[DFT (PBEsol)] tetragonal Ti₂Fe₂Rh₂AlGa [No. 115]: unit-cell volume (8 atoms) = 102.5 Å³, volume per atom = 12.81 Å³
[DFT (PBE)] hexagonal gallium arsenide [No. 194]: unit cell volume (Z = 2) = 79.46 Å³
[DFT (PBEsol)] tetragonal LaAgTa₂O₇ [No. 119]: unit cell volume (Z = 2) = 318.9 Å³, volume per atom = 14.49 Å³
[r2SCAN meta-GGA] monoclinic La₇LuNb₂₄O₇₂ [No. 8]: unit cell volume (208 atoms) = 2912 Å³
[HSE06 hybrid DFT] orthorhombic YCu₂ [No. 74]: volume of the unit cell (Z = 4) = 218.3 Å³
[rigid-ion Morse (force field)] orthorhombic BST50 [No. 38] (remark: doubtful): cell volume V = 249.0 Å³, number of atoms in the cell = 20, volume per atom = 12.45 Å³
[r2SCAN meta-GGA] rhombohedral germanium telluride: unit cell volume (hexagonal axes, 6 atoms) = 166.3 Å³
[DFT (PBE)] gallium antimonide-I: cell volume = 240.0 Å³, number of atoms in the cell = 8, volume per atom = 30.00 Å³
[r2SCAN meta-GGA] monoclinic Y₃Ni₆N [No. 8]: unit cell volume (Z = 8) = 1201 Å³
[r2SCAN meta-GGA] Li4Ag4Cd3 [Immm]: cell volume V (22 atoms) = 381.5 Å³, volume per atom = 17.34 Å³
[DFT (PBE)] Rb2Sn2O5 [P4/mmm]: unit cell volume = 151.4 Å³, number of formula units Z = 1
[SevenNet-0 (machine-learned potential)] tetragonal ZrPd₅Ga [No. 123]: cell volume (Z = 1) = 117.9 Å³
[r2SCAN+U+rVV10] triclinic CuPdF₅ [No. 1]: unit cell volume = 168.1 Å³, number of formula units Z = 2, volume per atom = 12.01 Å³
[r2SCAN meta-GGA] Ba4RhPt3 [P-3m1]: unit cell volume (8 atoms) = 241.0 Å³, volume per atom = 30.12 Å³
[MACE-MPA-0 (machine-learned potential)] rhombohedral BiAlO₃: volume of the conventional unit cell (hexagonal axes, 30 atoms) = 348.5 Å³
[HSE06 hybrid DFT] Mg2SeTe [R3m]: unit-cell volume (hexagonal axes) = 358.9 Å³, number of formula units Z = 3